DFT results

- AlAs, Fe migration by the interstitial mechanism, zinc-blende, charge 0, unpaired electrons: 2: r2SCAN migration barrier (in all three dimensions) 0.70 eV
- orthorhombic Sr2AlGe in Amm2, No. 38: r2SCAN quadrupole coupling size (Ge) 10.2 MHz, highest NQR line (Ge) 1.59 MHz
- orthorhombic MnFe3Pd3Ni in Pmm2, No. 25, +2.4% equibiaxial strain in (001): mBEEF (remark: doubtful: the average over energy may be far from the value at the Fermi level itself, and can even change the other way) density of states within about 0.2 eV of the Fermi level 0.616 states/eV per atom
- hexagonal Be(0001)/hexagonal Sc5Si3(0001) interface: r2SCAN+rVV10 work of separation 2.47 J/m², shortest distance across 2.35 Å, contact potential 1.21 eV
- cubic perovskite BaZrO3, (210)-oriented surface, terminated by ZrO2 over BaO, from the bulk band edges: r2SCAN surface electron affinity 1.7 eV
- Ca3Zn2Sn7 in P2/m: r2SCAN calculated band gap 0.0 eV
- orthorhombic Ba4MgSi2N6 in Fddd, No. 70, O_{N} defect, 32h site at (0.09, 0.37, 0.44), under the most favorable growth conditions for the defect: r2SCAN with HSE06 band edges (remark: further charges may be stable) formation energy with Fermi level in mid gap 0.07 eV
- orthorhombic ScRuNiZn in Pmmm, No. 47: PBEsol lowest optical phonon at the zone centre (negative if imaginary) 123.4 cm⁻¹
- trigonal LaAl2Si2 in P-3m1, No. 164, +2% equibiaxial strain in (0001): HSE06 lowest optical phonon at the zone centre (negative if imaginary) 133.8 cm⁻¹
- Fm-3m SrO(100) on Fm-3m Rb2TeCl6(111), fit 2: r2SCAN+rVV10 work of separation 0.345 J/m², shortest distance across 3.04 Å, interface dipole -0.145 eV
- triclinic C2H14CuF8N2O4V2 in P-1, No. 2: r2SCAN+U+rVV10 Curie Weiss temperature -32 K
- tetragonal Y2Ir4CuSi3 in P-4m2, No. 115: r2SCAN calculated band gap 0.0 eV
- tetragonal AgCuBeGeS4 in I-4, No. 82: HSE06 calculated least direct gap 2.63 eV
- hexagonal Zr3Al3C5(0001)/monoclinic Y2SiO5(20-1) interface: r2SCAN+rVV10 shortest distance across 1.77 Å, interface dipole 0.26 eV
- C14H10O6S in P21/m: HSE06 calculated least direct gap 4.01 eV, calculated band gap with spin-orbit coupling 3.87 eV
- monoclinic HfO2(10-1)/orthorhombic AlInN2(110) [wurtzite (10-10)]: r2SCAN+rVV10 with HSE06 band edges valence offset (film less substrate) -1.28 eV, conduction offset (film less substrate) 1.87 eV
- monoclinic Sr2VO4F in C2/c, No. 15: r2SCAN formation energy -3.3 eV/atom
- orthorhombic ZrRuAl in Pnma, No. 62: r2SCAN mean Bader basin volume (Zr) 14.2 Å³, mean Bader basin volume (Ru) 28.2 Å³, mean Bader basin volume (Al) 8.7 Å³
- triclinic Ag10Ge3S11 in P-1, No. 2: r2SCAN mean Bader basin volume (Ag) 20.3 Å³, mean Bader basin volume (Ge) 12.5 Å³, mean Bader basin volume (S) 24.0 Å³
- orthorhombic ordered ScOCl0.5Br0.5 in Pmm2, No. 25, 2D sheet, 3-layer: rVV10 cleavage energy 0.3 J/m2
- orthorhombic ordered BaTe0.5S0.5 in Pmmn, No. 59: r2SCAN r2SCAN gap without the coupling 1.92 eV
- MgGeP2 in P-4m2: r2SCAN electron mass (in the ab plane) 0.19 m_e, electron mass (along c) 0.24 m_e
- TiNiSi-type YbPdSb: r2SCAN shear modulus 36.4 GPa, Young's modulus 95.7 GPa, Poisson ratio 0.32, density 10.1 g/cm³, hydrostatic bulk modulus 84.7 GPa, universal anisotropy index 0.24
- monoclinic K3CePa2Te6 in C2/m, No. 12: r2SCAN+rVV10 nearest neighbours (Pa–Te) 3.15 Å, nearest neighbours (Ce–Te) 3.21 Å, nearest neighbours (K–Te) 3.45 Å